First-principles data

| compound | space group | theory | small-sphere absorption in water over the 400–700 nm range [μm²/μm³] | small-sphere absorption in water over the 700–1350 nm range [μm²/μm³] |
|---|---|---|---|---|
| Ca3Cu6Al2 | Im-3m | DFT (r2SCAN) | 28 | 5.0 |
| orthorhombic YBi2SbO8 | Cmmm | DFT (r2SCAN) | 5.9 | 12 |
| tetragonal TaCrPt6 | P4/mmm | DFT (r2SCAN) | 8.7 | 3.0 |
| orthorhombic PrRu2B2 | Fddd | DFT (r2SCAN) | 13 | 4.8 |
| cubic Hf3Au2Al | Fd-3m | DFT (r2SCAN) | 19 | 5.0 |
| Y3Au3Ga8 | C2/m | DFT (r2SCAN) | 12 | 4.2 |
| cubic TmNi4In | F-43m | DFT (r2SCAN) | 21 | 4.2 |
| orthorhombic VMoNi6 | Pmm2 | DFT (r2SCAN) | 6.7 | 2.4 |
| orthorhombic SrPd2Au10 | Fmmm | DFT (r2SCAN) | 22 | 5.0 |
| tetragonal Ca5PdAu4 | P4/mmm | DFT (r2SCAN) | 40 | 5.8 |
| monoclinic Nb4MoRh | P2/m | DFT (r2SCAN) | 11 | 2.7 |
| tetragonal Sc3Ru2Ag | P4/mmm | DFT (r2SCAN) | 18 | 6.0 |